Formula  Space group  Method  Calculated difference between the direct and fundamental band gaps (GLLB-SC) [eV]
monoclinic BaIn₂F₈  C2/m  GLLB-SC  0.00